Computed values

At the r²SCAN+rVV10 level, FePdSnGeS4 (P-1) shows a net magnetic moment per f.u. of 0.00 Bohr magnetons.
According to DFT (r2SCAN), Cs2Hf(BO3)2 (R-3m) has a net magnetic moment per f.u. of 0.00 Bohr magnetons.
According to r²SCAN+U, FeGaAlRhO6 (R3) has a net magnetic moment per f.u. of 5.0 Bohr magnetons.
At the r²SCAN+rVV10 level, CrBi3As (Cc) shows a net magnetic moment per f.u. of 0.00 Bohr magnetons.
At the DFT (r2SCAN) level, C14 HfFe2 shows a net magnetic moment per f.u. of 3.68 Bohr magnetons.
According to DFT (PBE), ScIrGe (Pnma) has a net magnetic moment per f.u. of 0.00 Bohr magnetons.
At the r²SCAN+rVV10 level, MgGa2Se2S2 (R-3m) shows a net magnetic moment per f.u. of 0.00 Bohr magnetons.
According to DFT (r2SCAN), AuNiO2 (R-3m) has a net magnetic moment per f.u. of 1.01 Bohr magnetons.